DFT results

crystal  symmetry  theory  result
Ni2Co2GeSi  P-6m2  GGA-PBE  unit-cell volume 67.74 Å³; number of formula units Z 1
CaVF4  C2/c  r2SCAN+U  unit cell volume (Z = 4) 305.8 Å³
Ni6La12Sb  Im-3  r²SCAN  volume of the unit cell 1075 Å³; number of formula units Z 2
rock-salt ZrN  Fm-3m  GGA-PBE  cell volume (Z = 4) 97.58 Å³; volume per atom 12.20 Å³
AlGaAs2  Cm  MACE-MPA-0 (machine-learned potential)  unit cell volume 566.7 Å³; number of formula units Z 6
RhFeSe2  P-4m2  r2SCAN+rVV10  conventional cell volume 80.00 Å³; number of formula units Z 1; volume per atom 20.00 Å³
Sr4PbTeSe4  I4/m  SevenNet-l3i5 (machine-learned potential)  unit cell volume (Z = 2) 648.8 Å³
Cu4PbSrO6  C2/m  r²SCAN  unit-cell volume 323.4 Å³; number of atoms in the cell 24
AuY4C2Sb  P-6m2  r²SCAN  unit cell volume 170.4 Å³; number of formula units Z 1
C16 NiZr2  -  EAM (force field)  conventional cell volume 213.4 Å³; number of atoms in the cell 12
ZrAg2CuLiSe4  P-42m  SevenNet-0 (machine-learned potential)  unit cell volume 226.1 Å³; number of formula units Z 1
monoclinic NbTe2  C2/m  r²SCAN  unit cell volume (Z = 6) 496.4 Å³